Calculated properties

## BiOS (I4/mmm, No. 139)
r²SCAN+rVV10 results
% change in a per 1% change in cell volume: 0.25
Δc/c (%) per 1% ΔV/V: 0.49